Computed values

Sr$_3$Mo$_2$N$_6$ [Imm2]
functional: DFT-r2SCAN
vibrational entropy (50 K): 24 J/(mol K)
vibrational entropy (100 K): 76 J/(mol K)
vibrational entropy (200 K): 174 J/(mol K)
vibrational entropy (298 K): 252 J/(mol K)
vibrational entropy (600 K): 417 J/(mol K)
vibrational entropy (1000 K): 550 J/(mol K)

A15 V$_3$Co
functional: r²SCAN, quasi-harmonic to first order, at constant pressure, with the electrons' part, if any
heat capacity at constant pressure at 300 K by r2SCAN: 92.4 J/(mol K)

NiAl$_6$ [R$\bar{3}$], (10$\bar{1}$1) slab, film thickness 13.8 Å
functional: PBEsol+DMFT
electronic heat capacity coefficient γ: 6.307 mJ/(mol K²)

Ag$_3$PO$_4$ [Pmn2$_1$]
functional: DFT-r2SCAN
isochoric heat capacity (50 K): 60.8 J/(mol K)
isochoric heat capacity (100 K): 96.0 J/(mol K)
isochoric heat capacity (200 K): 132.8 J/(mol K)
isochoric heat capacity (298 K): 153.6 J/(mol K)
isochoric heat capacity (600 K): 182.4 J/(mol K)
isochoric heat capacity (1000 K): 192.8 J/(mol K)
experiment: Ag3PO4 (P-43n): heat capacity 37.5 cal/(mol K) (293 to 325 K, mean over temperature range)

Sc$_{10}$In$_3$Bi$_3$ [P$\bar{6}$2m]
functional: DFT-r2SCAN
energy above hull: 1 meV/atom
cohesive energy: 4.00 eV/atom
states at Fermi level: 0.48 per eV per atom
unenhanced Sommerfeld coefficient: 17.9 mJ/(mol K²)
density: 6.12 g/cm³
formation energy with spin-orbit coupling: -0.590 eV/atom

orthorhombic Zr$_7$Ni$_{10}$ [Cmce]
functional: DFT-r2SCAN
energy above hull: 19 meV/atom
cohesive energy: 5.51 eV/atom
states at Fermi level: 0.70 per eV per atom
unenhanced Sommerfeld coefficient: 27.9 mJ/(mol K²)
density: 7.93 g/cm³

Sc$_2$MnFeCoAl [P2$_1$/m], SL with (m, n) = (1, 1)
functional: PBEsol+DMFT
electronic heat capacity coefficient γ: 63.54 mJ/(mol K²)

anti-CdI2-type Ti$_2$O
functional: PBEsol+DMFT
electronic heat capacity coefficient γ: 2.946 mJ/(mol K²)